First-principles data

crystalline W₃Ru gate on amorphous ZrO₂, interfacial oxygen 2 nm⁻² by r2SCAN with HSE06 band edges (remark: a learned potential made the glass; doubtful) -> hole barrier 3.663 eV
amorphous B₂O₃ deposited on GaN by r2SCAN with hybrid band edges (remark: a learned potential made the glass) -> hole barrier 2.54 eV